| Crystal | Space group | Method | Net magnetic moment [μB per formula unit] |
|---|---|---|---|
| ZrO(CO3) | #2 | r2SCAN+rVV10 | 0.00 |